{"compound": "P3̄m1 CaMg₂As₂ (101̄1) covered by P2₁/c GeS₂ (001)", "method": "r2SCAN+rVV10 with HSE06 band edges", "valence offset (film less substrate) [eV]": -2.99, "conduction offset (film less substrate) [eV]": -1.37}
{"compound": "LaMg2Ir2", "space_group": "I4/mmm", "system": "193Ir Mössbauer spectrum", "method": "r²SCAN", "isomer shift against Ir metal (Ir) [mm/s]": 1.96}